DFT results

According to r2SCAN+rVV10 with HSE06 band edges, a film of Fe(110) on Nb2O5(110) has a Φ_Bn of 0.49 eV. According to r2SCAN with HSE06 band edges, an Yb3Ge5/InGaP2(001) stack (remark: this method failed a lab check: a barrier's change between two contacts on one III–V crystal; this method failed a lab check: a barrier's change between two nitrides or other such compounds on Si or Ge) has a Φ_Bn of 0.27 eV and a Φ_Bp of 1.47 eV. At the r2SCAN with HSE06 band edges level, VPt on ZnO(10-10) (remark: this method failed its lab check) shows a Φ_Bn of -0.06 eV and a Φ_Bp of 2.56 eV. At the r2SCAN+rVV10 with HSE06 band edges level, the FeAl3Si2(001)/Ba2SnO4(001) interface (remark: this method failed a lab check: a barrier's change between two metals on one substrate) shows a Φ_Bn of 0.163 eV and a Φ_Bp of 4.26 eV. At the r2SCAN+rVV10 with HSE06 band edges level, the Nb3Sn(111)/Ge2Sb2Te5(0001) interface (remark: this method failed a lab check: a barrier's change between two metals on one substrate) shows a Φ_Bn of -0.185 eV and a Φ_Bp of 0.518 eV. According to r2SCAN with HSE06 band edges, a MoIr/Cd2SeTe(110) stack (remark: this method failed its lab check) has a Φ_Bn of -0.32 eV and a Φ_Bp of 1.42 eV. At the r2SCAN+rVV10 with HSE06 band edges level, P-6m2 WN(10-10) on Fm-3m Li2Te(110), fit 3 (remark: this method failed a lab check: a barrier's change between two metals on one substrate) shows a Φ_Bn of 2.12 eV and a Φ_Bp of 0.803 eV. According to r2SCAN+rVV10 with HSE06 band edges, the ML SnS/ZrSiTe interface (remark: this method failed a lab check: a barrier's change between two contacts, against spectra) has a Φ_Bn of 1.754 eV and a Φ_Bp of 0.384 eV. According to r2SCAN+rVV10 with HSE06 band edges, Pm-3m TbZn(100) on Pc Ag2ZnSiO4(010) (remark: this method failed a lab check: a barrier's change between two metals on one substrate; 4f levels left out) has a Φ_Bn of 0.08 eV and a Φ_Bp of 2.10 eV. At the r2SCAN+rVV10 with HSE06 band edges level, the Na(110)/Mg2GeO4(110) interface (remark: this method failed a lab check: a barrier's change between two metals on one substrate) shows a Φ_Bn of 1.44 eV and a Φ_Bp of 3.80 eV. According to r2SCAN+rVV10 with HSE06 band edges, the Sb2Te(0001)/CuInTe2(110) interface (remark: this method failed a lab check: a barrier's change between two metals on one substrate) has a Φ_Bn of 0.51 eV and a Φ_Bp of 0.33 eV. At the HSE06 hybrid DFT level, Zn impurity on the Ga site at the interface between TiN(111) and GaN(10-10) (3.03×10¹⁴ atoms/cm²) (remark: a lone dopant may differ; an idealized interface; the same calculation in r2SCAN failed its lab check on Si and Ge) shows an electron Schottky barrier height of 1.66 eV and a hole Schottky barrier height of 1.54 eV.